Calculated properties

Y2Sc4InGaN8 (space group Fmm2) by PET-OMat-S (machine-learned potential) => cell volume 797.7 Å³, number of formula units Z 4, volume per atom 12.46 Å³
F2OTe (space group No. 29) by r2SCAN+D4 => unit cell volume 258.7 Å³, number of formula units Z 4
LaSbO4 (space group Cmc21) by SevenNet-0 (machine-learned potential) => unit cell volume 337.5 Å³, number of atoms in the cell 24, volume per atom 14.06 Å³
YHTe2 (space group P21/m) by HSE06+D3 => unit cell volume 242.1 Å³, number of formula units Z 2
CaGa4NaP4 (space group No. 164) by DFT (PBEsol) => volume of the conventional unit cell 206.5 Å³, number of atoms in the cell 10
PdS (space group No. 131) by DFT (PBEsol) => cell volume 73.83 Å³, number of formula units Z 2, volume per atom 18.46 Å³
Ga5InN6 (space group No. 8) by DFT (r2SCAN) => volume of the unit cell 289.9 Å³, number of atoms in the cell 24
As2AuLa (space group No. 62) by r2SCAN+rVV10 => cell volume V 358.7 Å³, number of formula units Z 4, volume per atom 22.42 Å³